- beta-Ga2Se3, selenium-on-gallium antisite defect, site at 0.03 0.25 0.5, multiplicity 4, Wyckoff letter a: r2SCAN with HSE06 band edges ZPL position for electron capture by a center of charge 0 1.30 eV, relaxation energy E_rel (electron capture, initial charge 0) 0.43 eV, mean energy of the phonons coupled to electron capture by a center of charge 0 22 meV, S (Huang–Rhys, lower bound) for e⁻ capture at q = 0 19.6, classical barrier height Eb for radiationless electron capture at defect charge 0 0.43 eV, emission peak energy for radiative electron capture in charge state 0 0.86 eV
- CuInSnTe3Se [P1]: HSE minimum optical phonon frequency ω_min at the Γ point (imaginary modes negative) 52.25 cm-1
- tetragonal AgPbSeF (100) [P4/nmm, no. 129], film 12.3 angstroms in thickness: optB88-vdW computed minimum direct band gap 1.446 eV
- Si, V migration by the interstitial mechanism, diamond-cubic, charge 0, unpaired electrons: 1: r²SCAN (remark: If the spin changes on the way, to 5 unpaired electrons, the barrier in r2SCAN could be as low as 1.18 eV; In HSE06 the form with 5 unpaired electrons is 0.09 eV lower, and its own barrier is 1.00 eV; If the spin changes on the way, to 3 unpaired electrons, the barrier in r2SCAN could be as low as 1.38 eV; If the spin changes on the way, to 3 unpaired electrons, the barrier in HSE06 could be as low as 1.12 eV) Em (3D) 1.61 eV
- triclinic YCuW2O8 [P-1, no. 2], zirconium-for-yttrium substitution: HSE (remark: further charges may be stable) E(0/+) - E_VBM 1.67 eV, donor ionization energy (0/+) 0.69 eV
- monoclinic CsTlPuCl6 [Cc, no. 9]: r2SCAN+U VBM offset between the two spin channels 0.42 eV, absolute difference between majority- and minority-spin CBM energies 1.08 eV
- monoclinic Ce4RhBr5 [C2/m, no. 12]: r2SCAN+U ρλ along the worst axis 210 ×10⁻¹⁶ Ω m², transport spin polarisation -32 %
- Pb2HgO2I2 [C2/m], at 600 K: r2SCAN+rVV10 phonon frequency below which 50% of the heat is carried for a grain size of 100 nm 37 cm-1, phonon frequency below which 90% of the heat is carried for a grain size of 100 nm 102 cm-1
- rhombohedral Li4CeSc3Se8 [R-3m, no. 166]: HSE computed band gap 2.16 eV
- cubic Zn3WO6 [Pa-3, no. 205], temperature: 300: Boltzmann equation in PET-OMat, on a structure that the potential relaxed and DFT didn't direction-averaged lattice thermal conductivity at room temperature from the phonon BTE with a machine-learning interatomic potential 2.26 W m⁻¹ K⁻¹, largest eigenvalue of the κl tensor at room temperature (MLIP + BTE) 2.26 W m⁻¹ K⁻¹, lattice contribution to the thermal conductivity at room temperature, minimized over direction (Boltzmann equation, ML interatomic potential) 2.26 W m⁻¹ K⁻¹, ratio of maximum to minimum directional lattice thermal conductivity at room temperature from the Boltzmann transport equation with a machine learning interatomic potential 1.00, average lattice thermal conductivity without isotope scattering at room temperature from the Boltzmann transport equation with a machine-learned interatomic potential 2.27 W m⁻¹ K⁻¹, phonon ⟨Γ/ω⟩ at room temperature (MLIP, BTE) 4.65 %
- hexagonal La6CuSn2 [P-62m, no. 189]: r²SCAN average volume of lanthanum atoms by Bader partitioning 28.7 Å^3, average volume of copper atoms by Bader partitioning 29.0 Å^3, average volume of tin atoms by Bader partitioning 42.0 Å^3
- La2CoCrO6 [R-3]: BEEF-vdW maximum local spin moment 2.619 Bohr magnetons